C6H3CsN2O6 (P-1) by r2SCAN+rVV10 -> principal component of the electric field gradient at the cesium site 8.37 ×10²¹ V/m², electric field gradient asymmetry η at the cesium nucleus 0.94, Cs quadrupolar coupling constant CQ (absolute value) 0.694 MHz, highest zero-field quadrupole resonance frequency of the Cs nuclei 0.135 MHz
Y3CuGe3 (C2/m) by r2SCAN meta-GGA -> principal component of the electric field gradient at the copper site 1.48 ×10²¹ V/m², electric field gradient asymmetry η at the copper nucleus 0.08, Cu quadrupolar coupling constant CQ (absolute value) 7.87 MHz, highest zero-field quadrupole resonance frequency of the Cu nuclei 3.94 MHz
iridium tungsten telluride IrWTe4 (Cm) by r2SCAN+rVV10 -> principal component of the electric field gradient at the tungsten site 9.16 ×10²¹ V/m², electric field gradient asymmetry η at the tungsten nucleus 0.98
indium tin selenide In2Sn2Se5 (C2/m) by r2SCAN+rVV10 -> principal component of the electric field gradient at the indium site 12.7 ×10²¹ V/m², electric field gradient asymmetry η at the indium nucleus 0.69, In quadrupolar coupling constant CQ (absolute value) 238 MHz, highest zero-field quadrupole resonance frequency of the In nuclei 38.1 MHz, principal component of the electric field gradient at the tin site -7.57 ×10²¹ V/m², electric field gradient asymmetry η at the tin nucleus 0.22
radium calcium osmium oxide RaCaOsO6 (P312) by r2SCAN meta-GGA -> principal component of the electric field gradient at the oxygen site -3.37 ×10²¹ V/m², electric field gradient asymmetry η at the oxygen nucleus 0.87, O quadrupolar coupling constant CQ (absolute value) 2.09 MHz, highest zero-field quadrupole resonance frequency of the O nuclei 0.564 MHz
SrZnV2O7 (P21/c) by r2SCAN meta-GGA -> principal component of the electric field gradient at the strontium site -1.45 ×10²¹ V/m², electric field gradient asymmetry η at the strontium nucleus 0.68, Sr quadrupolar coupling constant CQ (absolute value) 10.7 MHz, highest zero-field quadrupole resonance frequency of the Sr nuclei 1.72 MHz, principal component of the electric field gradient at the zinc site -3.40 ×10²¹ V/m², electric field gradient asymmetry η at the zinc nucleus 0.76
potassium lithium silver chloride KLiAgCl3 (P2_1/m) by r2SCAN+rVV10 -> principal component of the electric field gradient at the potassium site 0.29 ×10²¹ V/m², electric field gradient asymmetry η at the potassium nucleus 0.64, K quadrupolar coupling constant CQ (absolute value) 0.428 MHz, highest zero-field quadrupole resonance frequency of the K nuclei 0.228 MHz, principal component of the electric field gradient at the lithium site 0.037 ×10²¹ V/m², electric field gradient asymmetry η at the lithium nucleus 0.27
BaP2TeS8 (R-3) by r2SCAN meta-GGA -> principal component of the electric field gradient at the barium site 2.41 ×10²¹ V/m², electric field gradient asymmetry η at the barium nucleus 0.00, Ba quadrupolar coupling constant CQ (absolute value) 13.7 MHz, highest zero-field quadrupole resonance frequency of the Ba nuclei 6.86 MHz, principal component of the electric field gradient at the phosphorus site -1.95 ×10²¹ V/m², electric field gradient asymmetry η at the phosphorus nucleus 0.00
SnCuYSe2S (Cmcm) by r2SCAN meta-GGA -> principal component of the electric field gradient at the tin site -4.24 ×10²¹ V/m², electric field gradient asymmetry η at the tin nucleus 0.15, principal component of the electric field gradient at the selenium site -4.16 ×10²¹ V/m², electric field gradient asymmetry η at the selenium nucleus 0.94, principal component of the electric field gradient at the sulfur site -6.14 ×10²¹ V/m², electric field gradient asymmetry η at the sulfur nucleus 0.62
RbOsO4 (I41/a) by r2SCAN meta-GGA -> principal component of the electric field gradient at the rubidium site 0.026 ×10²¹ V/m², electric field gradient asymmetry η at the rubidium nucleus 0.00, Rb quadrupolar coupling constant CQ (absolute value) 0.085 MHz, highest zero-field quadrupole resonance frequency of the Rb nuclei 0.042 MHz, principal component of the electric field gradient at the oxygen site 6.84 ×10²¹ V/m², electric field gradient asymmetry η at the oxygen nucleus 0.92
silver rhodium selenide AgRhSe2 (R-3m) by r2SCAN meta-GGA -> principal component of the electric field gradient at the silver site -18.6 ×10²¹ V/m², electric field gradient asymmetry η at the silver nucleus 0.00, principal component of the electric field gradient at the rhodium site 5.18 ×10²¹ V/m², electric field gradient asymmetry η at the rhodium nucleus 0.00, principal component of the electric field gradient at the selenium site 4.77 ×10²¹ V/m², electric field gradient asymmetry η at the selenium nucleus 0.00
iron cobalt gallium nitride Fe2CoGaN (P4/mmm) by r2SCAN meta-GGA -> principal component of the electric field gradient at the gallium site -0.78 ×10²¹ V/m², electric field gradient asymmetry η at the gallium nucleus 0.00, Ga quadrupolar coupling constant CQ (absolute value) 3.24 MHz, highest zero-field quadrupole resonance frequency of the Ga nuclei 1.62 MHz, principal component of the electric field gradient at the nitrogen site 0.97 ×10²¹ V/m², electric field gradient asymmetry η at the nitrogen nucleus 0.00
ScTi2 intermetallic (Cmcm) by r2SCAN meta-GGA -> principal component of the electric field gradient at the scandium site -1.33 ×10²¹ V/m², electric field gradient asymmetry η at the scandium nucleus 0.67, Sc quadrupolar coupling constant CQ (absolute value) 7.10 MHz, highest zero-field quadrupole resonance frequency of the Sc nuclei 1.45 MHz
RbBiMgTe3 (P21/m) by r2SCAN+rVV10 -> principal component of the electric field gradient at the rubidium site -0.90 ×10²¹ V/m², electric field gradient asymmetry η at the rubidium nucleus 0.03, Rb quadrupolar coupling constant CQ (absolute value) 2.90 MHz, highest zero-field quadrupole resonance frequency of the Rb nuclei 1.45 MHz, principal component of the electric field gradient at the bismuth site -9.64 ×10²¹ V/m², electric field gradient asymmetry η at the bismuth nucleus 0.03
La8CoIrAu2 intermetallic (P2/m) by r2SCAN meta-GGA -> principal component of the electric field gradient at the cobalt site 13.9 ×10²¹ V/m², electric field gradient asymmetry η at the cobalt nucleus 0.08, Co quadrupolar coupling constant CQ (absolute value) 141 MHz, highest zero-field quadrupole resonance frequency of the Co nuclei 30.3 MHz
EuYbHg2Bi4 (I4mm) by r2SCAN+rVV10 -> principal component of the electric field gradient at the europium site 2.22 ×10²¹ V/m², electric field gradient asymmetry η at the europium nucleus 0.04, Eu quadrupolar coupling constant CQ (absolute value) 48.6 MHz, highest zero-field quadrupole resonance frequency of the Eu nuclei 14.6 MHz